Simulation summary

1. Nb4Ti3N7 (space group No. 166), at 3 GPa: DFT-r2SCAN electronic DOS in a window of about ±0.4 eV centered on the Fermi energy 0.437 states/eV per atom
2. CrTaTi2N3 (space group No. 12): DFT-r2SCAN electronic DOS in a window of about ±0.4 eV centered on the Fermi energy 0.455 states/eV per atom, degree of spin polarisation around EF -0.13 %, maximum local spin moment 2.260 Bohr magnetons, formation energy referenced to the I4/mmm phases of Ti2Cr2N3 and Ti2Ta2N3 -40.68 meV per atom
3. Pt3Mo (space group No. 221): rev-vdW-DF2 electronic DOS in a window of about ±0.4 eV centered on the Fermi energy 1.154 states/eV per atom, degree of spin polarisation around EF 12.42 %, maximum local spin moment 1.193 Bohr magnetons
4. Hf3Zr2Se6Te4 (space group P3m1), Ta substituting for Zr (site 1 of 2), 1 in 6: DFT-r2SCAN electronic DOS in a window of about ±0.4 eV centered on the Fermi energy 0.252 states/eV per atom
5. GaAlPd2 (space group No. 123), 2/2 superlattice: DFT-r2SCAN electronic DOS in a window of about ±0.4 eV centered on the Fermi energy 0.316 states/eV per atom, polycrystalline shear modulus in the Voigt-Reuss-Hill approximation 39.90 GPa, polycrystalline Young's modulus (Hill) 110.6 GPa, Poisson's ratio (Voigt–Reuss–Hill average) 0.386, longitudinal wave velocity of the polycrystalline aggregate 4.899 km/s, S-wave velocity of the polycrystalline material 2.112 km/s
6. CoBa3C4 (space group No. 2): r²SCAN-L electronic DOS in a window of about ±0.4 eV centered on the Fermi energy 0.435 states/eV per atom
7. AlZrMg (space group No. 189), Zn at the Al position (next to 2 Al, 3 Mg and 6 Zr), site fraction 1/9: r²SCAN+rVV10 electronic DOS in a window of about ±0.4 eV centered on the Fermi energy 0.530 states/eV per atom
8. Ta3Ti5C4 (space group No. 160), neutral Ti vacancy defect (site 3 of 3), 24 atoms per supercell: TM (remark: doubtful: the average over energy may be far from the value at the Fermi level itself, and can even change the other way) electronic DOS in a window of about ±0.4 eV centered on the Fermi energy 0.594 states/eV per atom
9. Pd2B (space group No. 58), Ga at the Pd position, site fraction 1/16: DFT-HSE06 electronic DOS in a window of about ±0.4 eV centered on the Fermi energy 0.189 states/eV per atom
10. Ni2TeSe3 (space group Pm): MGGAC electronic DOS in a window of about ±0.4 eV centered on the Fermi energy 0.429 states/eV per atom
11. Cu3MgSr2As4 (space group No. 115), P at the As position (site 2 of 3), site fraction 1/16: HSE12 electronic DOS in a window of about ±0.4 eV centered on the Fermi energy 0.086 states/eV per atom
12. Co4RhIr5 (space group No. 38): DFT-HSE06 (remark: doubtful: the cell isn't fully relaxed) electronic DOS in a window of about ±0.4 eV centered on the Fermi energy 0.518 states/eV per atom, degree of spin polarisation around EF -10.26 %, maximum local spin moment 2.435 Bohr magnetons, formation energy referenced to the I4/mmm phases of Rh3Co2 and Ir3Co2 20.49 meV per atom
13. AgAu2CdBa (space group No. 22): OFR2 electronic DOS in a window of about ±0.4 eV centered on the Fermi energy 0.407 states/eV per atom
14. Pb3Zr5 (space group No. 193): v2-sregTM electronic DOS in a window of about ±0.4 eV centered on the Fermi energy 0.706 states/eV per atom
15. CaB2NbO6 (space group No. 148), neutral Nb vacancy defect, 40 atoms per supercell: SCAN electronic DOS in a window of about ±0.4 eV centered on the Fermi energy 0.282 states/eV per atom
16. ZrCoGe (space group Pnma), +2% uniaxial strain along [010]: AM05 electronic DOS in a window of about ±0.4 eV centered on the Fermi energy 0.744 states/eV per atom
17. Ta4AlGe (space group I422): WC electronic DOS in a window of about ±0.4 eV centered on the Fermi energy 0.626 states/eV per atom
18. Al3TaLaSr3O12 (space group No. 38), neutral Sr vacancy defect (site 1 of 2), 40 atoms per supercell: WC electronic DOS in a window of about ±0.4 eV centered on the Fermi energy 0.561 states/eV per atom
19. ZrHfBr4Cl2 (space group No. 5): TM (remark: doubtful) electronic DOS in a window of about ±0.4 eV centered on the Fermi energy 0.583 states/eV per atom
20. Mo6Ta5Nb (space group No. 71), at 3 GPa: DFT-r2SCAN electronic DOS in a window of about ±0.4 eV centered on the Fermi energy 0.709 states/eV per atom
21. Zn2NbHf (space group No. 123), Sc at the Hf position, site fraction 1/8: DFT-HSE06 electronic DOS in a window of about ±0.4 eV centered on the Fermi energy 0.440 states/eV per atom
22. PtIrSi2 (space group No. 14), 2/2 superlattice: DFT-r2SCAN electronic DOS in a window of about ±0.4 eV centered on the Fermi energy 0.160 states/eV per atom
23. Na (space group Im-3m): DFT-HSE06 (remark: doubtful) electronic DOS in a window of about ±0.4 eV centered on the Fermi energy 0.488 states/eV per atom
24. SnGe13C2 (space group No. 8), Al at the Ge position (site 1 of 13), site fraction 1/39: DFT (LDA) electronic DOS in a window of about ±0.4 eV centered on the Fermi energy 0.104 states/eV per atom
25. MoBa2O4 (space group No. 139), neutral O vacancy defect (next to 2 Mo), 35 atoms per supercell: DFT-HSE06 electronic DOS in a window of about ±0.4 eV centered on the Fermi energy 0.354 states/eV per atom
26. BaTaRuAs2 (space group I-4m2), Si substituting for As, 1 in 10: DFT-r2SCAN electronic DOS in a window of about ±0.4 eV centered on the Fermi energy 0.451 states/eV per atom
27. Au4PdY (space group No. 160), Zn at the Au position (6-fold site), site fraction 1/16: DFT-r2SCAN electronic DOS in a window of about ±0.4 eV centered on the Fermi energy 0.403 states/eV per atom
28. IrNb (space group No. 51): AM05 (remark: doubtful: the average over energy may be far from the value at the Fermi level itself, and can even change the other way) electronic DOS in a window of about ±0.4 eV centered on the Fermi energy 0.868 states/eV per atom
29. Ta3Ir (space group Pm-3n), Pt substituting for Ir, 1 in 8: DFT-r2SCAN electronic DOS in a window of about ±0.4 eV centered on the Fermi energy 0.559 states/eV per atom
30. kotulskite (PdTe), Ir at the Pd position, site fraction 1/16: WC electronic DOS in a window of about ±0.4 eV centered on the Fermi energy 0.532 states/eV per atom
31. SnZrHf2Se4S4 (space group No. 12): SOGGA electronic DOS in a window of about ±0.4 eV centered on the Fermi energy 0.197 states/eV per atom
32. CuCoRuTi3 (space group No. 139), under biaxial strain of +0.75% in the (001) plane: DFT-r2SCAN electronic DOS in a window of about ±0.4 eV centered on the Fermi energy 0.757 states/eV per atom, degree of spin polarisation around EF 20.35 %, maximum local spin moment 1.452 Bohr magnetons, strain-induced change in total energy 0.943 meV per atom, mean in-plane stress σ∥ (positive = tensile) 1.545 GPa